DFT results

intermetallic CaPt2Ga2 in P4/nmm, No. 129 by r2SCAN meta-GGA -> electron occupation of the 5d subshell per platinum atom 9.1, occupied Pt 5d band center relative to the Fermi level -3.74 eV, electron occupation of the 4s subshell per gallium atom 1.3, occupied Ga 4s band center relative to the Fermi level -6.89 eV, electron occupation of the 4p subshell per gallium atom 2.3, occupied Ga 4p band center relative to the Fermi level -3.63 eV
KCuHfS3 in Cmcm by r2SCAN meta-GGA (remark: without LO-TO splitting) -> top zone-centre optical mode 344 cm⁻¹
Sc3SbGa4O12 in P2, No. 3 by MACE-MPA-0+D3(BJ) (machine-learned potential) -> G_Hill 52.40 GPa, aggregate Young's modulus Y (VRH) 135.1 GPa, frequency of the highest optical mode at Γ in the computed cell 728.8 cm⁻¹, Poisson's ratio (Voigt–Reuss–Hill average) 0.289, vL (polycrystal) 5.954 km/s, transverse acoustic velocity vT in polycrystalline form 3.243 km/s
Rb2CdPb in Cmcm, neutral Pb vacancy, 32-atom cell, from the pure elements by DFT (PBEsol) (remark: doubtful) -> formation energy 1.24 eV
K10SrSi12 in I-43m by r2SCAN meta-GGA -> ΔE_hull 104 meV/atom, cohesive energy Ec 2.96 eV atom⁻¹, calculated density 1.99 g/cm3
potassium lutetium sulfide in R-3m, No. 166 by r2SCAN meta-GGA -> magnitude of the Lu quadrupole coupling constant 341 MHz, highest Lu NQR frequency 73.1 MHz, sulfur electric field gradient (Vzz) -0.30 ×10²¹ V/m², ηQ(S) 0.00, magnitude of the S quadrupole coupling constant 0.498 MHz, highest S NQR frequency 0.249 MHz
tripotassium hexafluorogallate in R-3, No. 148 by r2SCAN meta-GGA -> computed band gap 7.07 eV
SbSe2 in Cmc21, No. 36 by G0W0 with spin-orbit coupling -> computed band gap 0.85 eV
lithium tin arsenide (LiSnAs) in R-3m, No. 166 by r2SCAN+rVV10 -> nearest-neighbour Li–As distance 2.61 Å, nearest-neighbour Sn–As distance 2.80 Å
copper palladium rhodium oxide (CuPdRh2O6) in Cmmm, No. 65 by r2SCAN+U -> average Bader volume per Cu atom 10.3 Å^3, average Bader volume per Pd atom 14.4 Å^3, average Bader volume per Rh atom 11.3 Å^3, average Bader volume per O atom 10.4 Å^3
Cd2TeSe in I-42d, at 300 K by r2SCAN+rVV10 -> median mean free path of heat carriers 160 nm, median vg (heat carriers) 1.7 km/s, median lifetime of heat-carrying phonons 100 ps
distrontium stannate in P42/ncm, No. 138, n-type carriers by r2SCAN with spin–orbit coupling -> 300 K Seebeck coefficient when doped to 1e+18 carriers per cubic centimeter -377 μV/K, 300 K Seebeck coefficient when doped to 1e+19 carriers per cubic centimeter -189 μV/K, 300 K Seebeck coefficient when doped to 1e+20 carriers per cubic centimeter -58 μV/K
nickel copper silicide (Ni12Cu2Si7) in P-6, No. 174 by r2SCAN meta-GGA -> spectral width of the hyperbolic regime 0.00 eV, mean imaginary dielectric constant ε₂ due to interband transitions at wavelengths of 800 to 2500 nm 29
disodium selenate in Cmcm, No. 63 by r2SCAN meta-GGA -> me* 0.56 mₑ
antiperovskite Ho3InN by r2SCAN meta-GGA -> shear modulus of elasticity 74 GPa, elastic modulus 177 GPa
brucite-type nickelous hydroxide by r2SCAN+U+rVV10 shifted to the HSE06 gap -> long-wavelength refractive index 1.76, electronic dielectric constant 3.08, refractive index n (λ = 589 nm) 1.78, long-wavelength refractive-index anisotropy 0.003, refractive-index anisotropy at 589 nm 0.009, Abbe coefficient 49 [measured: refractive index 1.76 (at 589 nm, in the basal plane)]
lutetium plutonium oxide (Lu2PuO6) in Immm, No. 71 by r2SCAN+U -> nearest-neighbour Pu–O distance 2.14 Å, nearest-neighbour Lu–O distance 2.25 Å
BaAg2SnSeS3 in P1, No. 1, hole carriers by HSE06 with spin–orbit coupling -> 900 K Seebeck coefficient when doped to 1e+18 carriers per cubic centimeter 535 μV/K, 900 K Seebeck coefficient when doped to 1e+19 carriers per cubic centimeter 339 μV/K, 900 K Seebeck coefficient when doped to 1e+20 carriers per cubic centimeter 158 μV/K
interfacial Mg_Ge or Mg_Si defect in the Ge/Si(001) heterostructure, 1.69·10¹⁴ at./cm² by r2SCAN meta-GGA -> segregation energy from bulk Si -0.97 eV, segregation energy from bulk Ge 0.08 eV, partitioning energy (bulk Ge minus bulk Si) -1.05 eV
terbium molybdenum boride (TbMoB4) in Pbam, No. 55 by r2SCAN meta-GGA (remark: 4f levels left out) -> pressure coefficient of the band gap dE_g/dP -4.9 meV/GPa, computed band gap volume deformation potential 1.08 eV, computed derivative of the smallest direct gap with respect to ln V 0.62 eV, hydrostatic bulk modulus 222 GPa
ordered K1.5Li0.5ZnH4 in P-3m1, No. 164 by r2SCAN meta-GGA -> B/G ratio 1.47, P-wave velocity VP 4.42 km/s, shear-wave speed cs 2.64 km/s, average sound velocity 2.92 km/s, T_Debye 359 K, amorphous limit of the lattice thermal conductivity 0.92 W/mK
cobalt nickel copper silicide (CoNiCuSi) in F-43m, No. 216 by HSE06 hybrid DFT -> computed band gap 0.00 eV
beta-stannous selenide by r2SCAN with spin–orbit coupling (remark: The undoped crystal's own electrons and holes change the coefficient by 10 μV/K or more up to 10¹⁸ per cm³ at 600 K and up to 10¹⁹ at 900 K, and the second set's often at heavier doping and lower temperature too. Those values hang on the gap, and on giving electrons and holes the same relaxation time. r2SCAN usually makes a gap too narrow. HSE06 gives these bands a gap of 0.45 eV) -> undoped c-axis Seebeck coefficient at room temperature 542 μV/K, undoped c-axis Seebeck coefficient at 600 K 384 μV/K, undoped c-axis Seebeck coefficient at 900 K 315 μV/K
tetragonal Mn2B in I4/mcm, B 1s core level, reference: ZrB2, in space group 191 by r2SCAN meta-GGA -> BE relative to EF 187.68 eV, core-level shift -0.22 eV, initial-state shift 0.05 eV, final-state contribution to the core-level shift -0.27 eV
nickel vanadium oxide (NiV3O9) in P-1, No. 2, (0 1 -1) facet by r2SCAN meta-GGA -> cation-site H2O adsorption energy -1.14 eV, cation-site NH3 adsorption energy -1.52 eV, ΔΔE_ads(H2O − NH3) at a metal/metalloid ion site 0.38 eV
intermetallic Nb3Pd in Pm-3n, No. 223 by r2SCAN meta-GGA -> volume per atom 17.3 Å³ per atom
rubidium neptunium tin bromide (RbNpSn2Br8) in P2/m, No. 10 by r2SCAN+rVV10 -> effective hole mass 15° away from the [101] direction 2.7 mₑ, effective hole mass 16° away from the [10−1] direction 18 mₑ
amorphous Si3N4, Sr-for-Si substitution (Sr_Si) by HSE06 hybrid DFT (remark: this method failed its lab check in oxides; a learned potential made the glass) -> standard deviation of the (-1/-2) trap level above EV among sites 0.34 eV, standard deviation of the (0/-2) trap level above EV among sites 0.56 eV
ZrPt2Ag in I4/mmm by r2SCAN meta-GGA -> Drude plasma frequency 4.71 eV, Fermi-surface rms average of vF 6.32 ×10⁵ m/s, interconnect figure of merit ρλ 14.9 ×10⁻¹⁶ Ω m², lowest free-carrier plasma energy 4.27 eV, plasma frequency along the direction where it is highest 5.47 eV, resistivity–mean free path product along the best axis 10.8 ×10⁻¹⁶ Ω m²
Cs2WOCl5 in I4mm, No. 107 by PET-MAD-S 1.6 (machine-learned potential) -> volume per atom 29.9 Å³ per atom
C7H6Cu2I2N2 in P21/c, No. 14 by r2SCAN+rVV10 -> average net Bader charge per Cu atom 0.40 e, average net Bader charge per C atom 0.26 e, average net Bader charge per N atom -1.32 e, average net Bader charge per H atom 0.14 e, average net Bader charge per I atom -0.42 e
uranium tantalum boride (UTaB4) in P6/mmm, No. 191 by r2SCAN meta-GGA -> average Bader volume per U atom 16.7 Å^3, average Bader volume per Ta atom 11.3 Å^3, average Bader volume per B atom 8.1 Å^3